Q: What does DFT (PBE) give for rutile TiO2 (P42/mnm)?
A: The unit cell volume is 63.93 Å³ and the number of formula units Z is 2.

Q: What does r2SCAN meta-GGA give for Ba2PbTe3 (P-3m1)?
A: The unit cell volume (6 atoms) is 245.5 Å³ and the volume per atom is 40.92 Å³.

Task: estimate the DFT (PBE) result for LaYTa2O8 (P2).
Answer: unit cell volume 160.3 Å³ and number of atoms in the cell 12

Q: What does r2SCAN meta-GGA give for CrGe2 (I4/mmm)?
A: The unit cell volume (Z = 2) is 92.22 Å³ and the volume per atom is 15.37 Å³.